Formula & Symmetry & Method & Thermal expansion anisotropy (α_max − α_min along the cell axes) from 300 K to 1200 K in MD with a DFT-corrected potential [ppm/K] & abs(mean αL) over 300–1200 K [ppm/K] \\
\hline
Cu5O2(AsO4)2 & P-1 & PET-OMat corrected by r2SCAN & 10.7 & 13.3 \\